Computed values

Q: What does MACE-MPA-0 (machine-learned potential) give for orthorhombic BN3ScY (Imm2, #44)?
A: The unit cell volume is 141.7 Å³ and the number of atoms in the cell is 12.

Q: What does PET-MAD-S 1.6 (machine-learned potential) give for triclinic Ag2CaPbSSe3 (P1, #1)?
A: The unit cell volume (8 atoms) is 207.0 Å³ and the volume per atom is 25.87 Å³.

Task: estimate the N12 result for tetragonal CaPt3Sc2 (P4/mmm, #123).
Answer: cell volume V 110.9 Å³ and number of formula units Z 1

Q: What does PET-OMAD-S (machine-learned potential) give for PtPdAgIn (Pmmm)?
A: The unit cell volume (4 atoms) is 64.90 Å³.

Q: What does r²SCAN give for monoclinic CSe2Ti6 (C2/m, #12)?
A: The unit cell volume (18 atoms) is 267.8 Å³.

Q: What does r²SCAN give for monoclinic Nb2Si4V3 (P21/c, #14)?
A: The unit cell volume (Z = 2) is 250.9 Å³ and the volume per atom is 13.94 Å³.

Task: estimate the r²SCAN result for BaSnS3 (C2/m).
Answer: conventional cell volume (Z = 4) 579.0 Å³ and volume per atom 28.95 Å³

Task: estimate the PBEsol result for RbScS2 (P63/mmc).
Answer: unit cell volume 187.5 Å³ and number of formula units Z 2

Q: What does optB86b-vdW give for NaCl-type AsY?
A: The cell volume V is 194.2 Å³ and the number of atoms in the cell is 8.

Task: estimate the r2SCANh result for Ag3NiF6 (P21/c).
Answer: volume of the conventional unit cell (Z = 2) 266.2 Å³

Task: estimate the PBEsol result for tetragonal SrTe2 (I4/mcm, #140).
Answer: unit cell volume 401.5 Å³, number of atoms in the cell 12 and volume per atom 33.46 Å³

Q: What does PBE give for Ta3Os4IrB2 (P4/mbm)?
A: The cell volume V is 275.6 Å³ and the number of atoms in the cell is 20.

Q: What does AM05 give for BO2N (Pmm2)?
A: The conventional cell volume (Z = 1) is 38.25 Å³.

Q: What does r²SCAN give for trigonal Eu2O2Se2VZn (P3m1, #156)?
A: The unit cell volume is 160.2 Å³ and the number of formula units Z is 1.

Task: estimate the r2SCAN+rVV10 result for cubic Cl6Cs2Th (Fm-3m, #225).
Answer: unit cell volume 1197 Å³ and number of atoms in the cell 36

Q: What does r2SCAN+rVV10 give for orthorhombic CoGa2Zr (Cmcm, #63)?
A: The conventional cell volume is 240.7 Å³, the number of atoms in the cell is 16 and the volume per atom is 15.04 Å³.

Q: What does HSE06 give for triclinic Fe2Li3O14P4 (P1, #1)?
A: The cell volume is 269.6 Å³ and the number of atoms in the cell is 23.

Q: What does PBE+D3(BJ) give for tetragonal CuO2Sn (P4mm, #99)?
A: The unit cell volume is 61.22 Å³, the number of formula units Z is 1 and the volume per atom is 15.31 Å³.

Task: estimate the r²SCAN result for cubic ErF6Fe (Fm-3m, #225).
Answer: volume of the unit cell 540.2 Å³, number of formula units Z 4 and volume per atom 16.88 Å³

Task: estimate the PBEsol result for orthorhombic Bi2CdSr2 (Cmc21, #36).
Answer: unit-cell volume 682.7 Å³ and number of formula units Z 4

Task: estimate the PBEsol result for Cs2UCl6 (P-3m1).
Answer: cell volume V (Z = 1) 287.8 Å³

Q: What does r²SCAN give for tetragonal Ag2AuIn (P4/mmm, #123)?
A: The unit cell volume (4 atoms) is 73.52 Å³ and the volume per atom is 18.38 Å³.

Q: What does r2SCAN+rVV10 give for orthorhombic GaHfO6Sb (Pnc2, #30)?
A: The unit-cell volume (Z = 4) is 399.2 Å³.

Task: estimate the PBEsol result for CuFeBi (P4/nmm).
Answer: unit cell volume 100.8 Å³, number of formula units Z 2 and volume per atom 16.79 Å³

Q: What does PBE+D3(BJ) give for In9Ga3Se6TeS5 (P31m)?
A: The unit-cell volume (Z = 1) is 663.4 Å³.

Task: estimate the r2SCAN+rVV10 result for tetragonal ClI4Nb (I4, #79).
Answer: unit cell volume 460.7 Å³ and number of formula units Z 2

Q: What does r²SCAN give for tetragonal Cu2Se4Sr (I41/a, #88)?
A: The cell volume (28 atoms) is 686.3 Å³.

Q: What does vdW-DF3-opt2 give for trigonal ScZn2 (P-3m1, #164)?
A: The cell volume V is 99.12 Å³, the number of formula units Z is 2 and the volume per atom is 16.52 Å³.

Q: What does TM give for orthorhombic O8Sb2SrZr (Cmmm, #65)?
A: The volume of the unit cell (24 atoms) is 322.4 Å³.

Q: What does GFN1-xTB (tight binding) give for rhombohedral GeSiSn3 (R3m, #160)?
A: The conventional cell volume (hexagonal axes) is 871.9 Å³ and the number of formula units Z is 6.

Task: estimate the vdW-DF-cx result for monoclinic HfO4Si (P21/c, #14).
Answer: unit cell volume 120.9 Å³ and number of atoms in the cell 12

Q: What does HSE06 give for rhombohedral Br6Li2SbTl (R-3, #148)?
A: The unit cell volume (hexagonal axes) is 1008 Å³ and the number of atoms in the cell is 30.